Computed values

r2SCAN meta-GGA predicts that Zn3CdAs4P4 (P1) has a cell volume of 250.8 Å³, a number of atoms in the cell of 12 and a volume per atom of 20.90 Å³.
TM predicts that Sn<sub>4</sub>NiPd (P4/mmm) has a cell volume of 125.3 Å³, a number of atoms in the cell of 6 and a volume per atom of 20.88 Å³.
rev-vdW-DF2 gives Hf<sub>2</sub>PSeS (P1) a cell volume (Z = 3) of 315.1 Å³.
r2SCAN meta-GGA predicts that PtLa<sub>2</sub>O<sub>4</sub> (I4/mmm) has a cell volume of 209.4 Å³ and a number of formula units Z of 2.
GGA-PBEsol predicts that TiWO<sub>4</sub> (Imm2) has a cell volume of 192.5 Å³ and a number of formula units Z of 2.
r2SCAN meta-GGA predicts that ZnAgPdCa (R3m) has a cell volume (hexagonal axes) of 248.9 Å³, a number of atoms in the cell of 12 and a volume per atom of 20.74 Å³.
HSEsol predicts that Ba2GdNbO6 (I4/m) has a cell volume of 297.8 Å³ and a number of formula units Z of 2.
PET-OMat-S (machine-learned potential) gives Al4AsP3 (P-43m) a cell volume (8 atoms) of 172.0 Å³.
GGA-PBE predicts that C40 CrSi<sub>2</sub> has a cell volume (9 atoms) of 106.9 Å³.
r2SCAN+rVV10 predicts that Ga<sub>2</sub>CoLa<sub>5</sub> (Pbam) has a cell volume of 455.5 Å³ and a number of atoms in the cell of 16.
GGA-PBEsol gives Al<sub>5</sub>Ni<sub>4</sub>Ti (P4/mmm) a cell volume of 125.4 Å³ and a number of formula units Z of 1.
r2SCAN+SOC predicts that Au<sub>3</sub>Nb (P4/nmm) has a cell volume of 141.0 Å³, a number of formula units Z of 2 and a volume per atom of 17.63 Å³.
HSE06 hybrid DFT predicts that monoclinic In2AlGaSbAs3 (Cm) has a cell volume (16 atoms) of 433.1 Å³.
r2SCAN meta-GGA predicts that Al<sub>16</sub>Ni<sub>31</sub>Hf<sub>16</sub>Mg (I-43m) has a cell volume of 1779 Å³ and a number of atoms in the cell of 128.
r2SCAN meta-GGA predicts that In<sub>4</sub>P<sub>2</sub>S<sub>3</sub> (Imm2) has a cell volume (18 atoms) of 484.0 Å³.
MEAM (force field) gives L10 PdCo a cell volume (Z = 1) of 25.84 Å³.
r2SCAN+rVV10 predicts that Sr<sub>3</sub>As<sub>2</sub>P (P-62m) has a cell volume of 356.0 Å³, a number of formula units Z of 2 and a volume per atom of 29.67 Å³.
SOGGA gives Li<sub>5</sub>PS (P4/mmm) a cell volume (Z = 1) of 96.11 Å³.
r2SCAN meta-GGA gives ZnMn<sub>2</sub>MgRb<sub>2</sub>As<sub>4</sub> (C222) a cell volume of 512.8 Å³, a number of formula units Z of 2 and a volume per atom of 25.64 Å³.
r2SCAN meta-GGA gives LiAc2IrO6 (R-3) a cell volume (hexagonal axes) of 380.7 Å³ and a number of atoms in the cell of 30.
GGA-PBEsol predicts that Ag<sub>4</sub>Y<sub>3</sub>LaTe<sub>8</sub> (P1) has a cell volume of 463.5 Å³ and a number of atoms in the cell of 16.
GGA-PBEsol gives MnPtP (P4/nmm) a cell volume (Z = 2) of 81.43 Å³ and a volume per atom of 13.57 Å³.
GGA-PBE predicts that TaInSe2 (P-6m2) has a cell volume (Z = 1) of 99.89 Å³.
rev-vdW-DF2 gives Pt<sub>4</sub>Hf<sub>2</sub>Se<sub>8</sub>Te<sub>3</sub>S (P1) a cell volume (18 atoms) of 427.6 Å³ and a volume per atom of 23.76 Å³.
PW91 gives B1 PbTe a cell volume (8 atoms) of 281.7 Å³.
r2SCAN meta-GGA predicts that HfRu2Si2 (I4/mmm) has a cell volume (10 atoms) of 153.2 Å³.
r2SCAN meta-GGA predicts that SnInTi<sub>4</sub> (P-6m2) has a cell volume of 109.8 Å³, a number of formula units Z of 1 and a volume per atom of 18.29 Å³.
r2SCAN meta-GGA predicts that SnC<sub>7</sub> (R3) has a cell volume (hexagonal axes, 24 atoms) of 187.6 Å³.
r2SCAN+rVV10 predicts that NiAl<sub>3</sub>Zr<sub>2</sub> (R-3m) has a cell volume (hexagonal axes) of 296.0 Å³ and a number of formula units Z of 3.
r2SCAN+D4 gives Nb3Sb2Te5 (I-43m) a cell volume of 958.0 Å³ and a number of atoms in the cell of 40.
r2SCAN meta-GGA gives Au<sub>3</sub>Pt<sub>2</sub>Ba<sub>8</sub> (C2/m) a cell volume of 1141 Å³ and a number of formula units Z of 2.
PET-OMAD-S (machine-learned potential) predicts that CuTe<sub>2</sub>I (P2<sub>1</sub>/c) has a cell volume of 486.6 Å³, a number of atoms in the cell of 16 and a volume per atom of 30.41 Å³.